Co₂Pt₂VGe in #187 by DFT (PBEsol) (remark: doubtful) → conventional cell volume (Z = 1) 80.12 Å³, volume per atom 13.35 Å³
ZnSn3O4 in P4mm by MACE-MPA-0+D3(BJ) (machine-learned potential) → conventional cell volume (8 atoms) 137.4 Å³, volume per atom 17.18 Å³
RbAgF₆ in #148 by DFT (r2SCAN) → conventional cell volume (hexagonal axes) 374.9 Å³, number of formula units Z 3, volume per atom 15.62 Å³
SnGe₄Si in #8 by SevenNet-0 (machine-learned potential) → conventional cell volume (12 atoms) 299.7 Å³, volume per atom 24.98 Å³
NaIrS2 in R-3m by DFT (r2SCAN) → conventional cell volume (hexagonal axes) 212.7 Å³, number of formula units Z 3, volume per atom 17.72 Å³
MgZnSn in #194 by hybrid DFT (HSE06) → conventional cell volume (Z = 2) 125.4 Å³
InGa₃AlP₅ in #160 by PET-MAD-S 1.6 (machine-learned potential) → conventional cell volume (hexagonal axes) 640.9 Å³, number of atoms in the cell 30
Ti₂Bi in #139 by DFT (r2SCAN) → conventional cell volume 258.6 Å³, number of atoms in the cell 12, volume per atom 21.55 Å³
Lu₆NiIn₂ in #189 by PET-OMat-S (machine-learned potential) → conventional cell volume (9 atoms) 229.8 Å³
C21H12OTe2 in P2/c by r2SCAN+D3(BJ) (remark: doubtful: the cells may differ in a second way, such as a distortion that only some of them made, so their differences needn't come from the stated change) → conventional cell volume (72 atoms) 820.9 Å³
Nb₃CON in #44 by HISS → conventional cell volume 273.6 Å³, number of formula units Z 4
Heusler MgNi2In in Fm-3m by DFT (LDA) → conventional cell volume 217.4 Å³, number of formula units Z 4
YIG (Y₃Fe₅O₁₂) by HSEsol → conventional cell volume 1842 Å³, number of atoms in the cell 160, volume per atom 11.51 Å³
Mg₂HgBeTe₄ in #156 by SCAN → conventional cell volume 247.9 Å³, number of formula units Z 1
Sc5FePd4 in P4/mmm by MS0 → conventional cell volume (Z = 1) 173.4 Å³
LuScO3 in P3m1 by DFT (LDA) → conventional cell volume 56.03 Å³, number of atoms in the cell 5, volume per atom 11.21 Å³